Calculated properties

EuC₂ in C2/c was studied in HSE (remark: other calculations of this phase find no net moment), where its total magnetic moment per formula unit equals 7.00 μB. Within r²SCAN, MgAl₂O₄ in C2/m is found to have a magnetic moment of 0.00 μB per formula unit. Within r²SCAN, Cu2ZrO4 in P-1 is found to have a total magnetization per formula unit of 0.00 μB. Fe₆Cu₃PdNi₂ in P4/mmm was studied in r²SCAN (remark: another spin order may be lower), where its total spin moment per formula unit equals 19.12 μB. Within r²SCAN, CaTa₂O₆ in P3̄1m is found to have a total spin moment of 0.00 μB/formula unit. MnPdAs in P6̄2m was studied in GGA-PBE, where its magnetic moment equals 0.00 μB/formula unit. HfNi4As2 in P42/mnm was studied in GGA-PBE, where its total spin moment equals 0.00 μB per formula unit. Within r²SCAN, Li₂SrCdAs₂ in Pmc2₁ is found to have a total magnetic moment of 0.00 μB per formula unit. kesterite Cu₂BeSnSe₄ was studied in HSE06+D3, where its net moment equals 0.00 μB/formula unit. Within PBE+U, Eu₂Fe₁₅Ga₂C₃ in R3̄m (remark: another spin order may be lower) is found to have a total spin moment of 16.3 μB per formula unit. SrLaCuFeO₅ in Pmmm was studied in r²SCAN, where its total spin moment equals 0.00 μB/formula unit. MnGaSn in I4/mmm was studied in v2-sregTM (remark: other calculations of this phase find no net moment), where its total spin moment per formula unit equals 2.23 μB.